Computed values

| Compound | Space group | Method | Result |
|---|---|---|---|
| elemental silicon-I | - | r2SCAN | volume of the conventional unit cell 161.8 Å³; number of atoms in the cell 8 |
| C4H8CuN4O8 | C2/c | r2SCAN+rVV10 | volume of the unit cell (Z = 4) 915.0 Å³ |
| La4O4SeS | P2/m | PBE | unit cell volume (Z = 1) 204.5 Å³ |
| GeMoO4 | C2/m | PBEsol | unit cell volume (24 atoms) 243.4 Å³ |
| Sr2MgCd3 | Cm | HSE06 | unit cell volume 364.9 Å³; number of formula units Z 2 |
| BaSnS2 | Pm | PBEsol+D3 | unit cell volume (4 atoms) 106.1 Å³ |
| K2MgSiS4 | I-42m | r2SCAN | volume of the conventional unit cell (Z = 2) 375.7 Å³ |
| Pd2HfGa | Fm-3m | r2SCAN | unit cell volume (16 atoms) 258.4 Å³ |
| trimanganese tellurate | R-3 | r2SCANh | volume of the unit cell (hexagonal axes) 719.4 Å³; number of atoms in the cell 60 |
| Ta5Pt2 | I4/mmm | r2SCAN | volume of the conventional unit cell (14 atoms) 242.1 Å³ |
| Nb4MoSn2Si | I4/mcm | r2SCAN | unit cell volume 567.7 Å³; number of formula units Z 4 |
| ScCu4Al8 | I4/mmm | r2SCAN | unit cell volume (Z = 2) 378.8 Å³ |
| Pd2SBr2 | I4_1/amd | PBEsol | cell volume V (Z = 4) 574.8 Å³; volume per atom 28.74 Å³ |
| Pt3Au | Pmmm | EAM (force field) | unit cell volume 64.77 Å³; number of formula units Z 1 |
| BaSrZn2 | R3m | MACE-MPA-0 (machine-learned potential) | volume of the conventional unit cell (hexagonal axes) 449.3 Å³; number of formula units Z 3 |
| BaCdH4 | Cc | r2SCAN | conventional cell volume (Z = 4) 362.6 Å³ |